Q: What does DFT (PBE) give for MoB2 (space group P63/mmc)?
A: The cell volume V is 110.2 Å³ and the number of atoms in the cell is 12.

Q: What does PET-OMat-S (machine-learned potential) give for Ni7Si4 (space group P-6m2)?
A: The cell volume V (Z = 1) is 126.3 Å³ and the volume per atom is 11.49 Å³.